DFT results

RbMgMnCl₆ [C2] by r2SCAN+U+rVV10 => Curie temperature 3.2 K, mean-field transition temperature TMF 7.7 K, paramagnetic Curie temperature θp 7.7 K, spin wave (SW) bandwidth WSW 2.0 meV
YNi7O12 [Im-3] by r2SCAN meta-GGA => Curie temperature 431 K, mean-field transition temperature TMF 645 K, paramagnetic Curie temperature θp 391 K, spin wave (SW) bandwidth WSW 847 meV